DFT-r2SCAN predicts that La2Ir5B4 (space group Fmmm) has a n(La 5d) per atom summed over filled states of 2.1, an occupied La 5d band centre relative to E_F of -3.63 eV, a n(La 4f) per atom summed over filled states of 0.2, an occupied La 4f band centre relative to E_F of -2.63 eV, a n(Ir 5d) per atom summed over filled states of 7.8 and an occupied Ir 5d band centre relative to E_F of -4.11 eV.

DFT-r2SCAN gives LaMgIrIn3 (space group Pmma) a n(La 5d) per atom summed over filled states of 2.2, an occupied La 5d band centre relative to E_F of -2.20 eV, a n(La 4f) per atom summed over filled states of 0.2, an occupied La 4f band centre relative to E_F of -1.28 eV, a n(Ir 5d) per atom summed over filled states of 8.2 and an occupied Ir 5d band centre relative to E_F of -2.38 eV.

DFT-r2SCAN gives La3Rh2(CN)2N (space group I4/mmm) a n(C 2p) per atom summed over filled states of 2.7, an occupied C 2p band centre relative to E_F of -6.00 eV, a n(N 2p) per atom summed over filled states of 3.8 and an occupied N 2p band centre relative to E_F of -4.02 eV.

r2SCAN+rVV10 predicts that C8H16Cl5NbO2 (space group P-1) has a n(Nb 4d) per atom summed over filled states of 2.9, an occupied Nb 4d band center relative to the valence band maximum of -2.87 eV, a n(H 1s) per atom summed over filled states of 0.7, an occupied H 1s band center relative to the valence band maximum of -4.78 eV, a n(C 2p) per atom summed over filled states of 3.0 and an occupied C 2p band center relative to the valence band maximum of -4.25 eV.

r2SCAN+rVV10 gives Tb4N2Te3 (space group Pnna) a n(Te 5p) per atom summed over filled states of 4.7 and an occupied Te 5p band center relative to the valence band maximum of -2.01 eV.

DFT-r2SCAN predicts that Fe7Co4Ga (space group P-1) has a n(Ga 4p) per atom summed over filled states of 3.0 and an occupied Ga 4p band centre relative to E_F of -4.12 eV.

DFT-r2SCAN gives MgCo3Ru3P4 (space group P-6m2) a n(Co 3d) per atom summed over filled states of 7.9, an occupied Co 3d band centre relative to E_F of -2.01 eV, a n(Ru 4d) per atom summed over filled states of 7.4, an occupied Ru 4d band centre relative to E_F of -3.05 eV, a n(P 3p) per atom summed over filled states of 3.6 and an occupied P 3p band centre relative to E_F of -5.33 eV.

r2SCAN+rVV10 predicts that Ra3NBr3 (space group C2/m) has a n(N 2p) per atom summed over filled states of 5.0, an occupied N 2p band center relative to the valence band maximum of -0.26 eV, a n(Br 4p) per atom summed over filled states of 5.8 and an occupied Br 4p band center relative to the valence band maximum of -3.86 eV.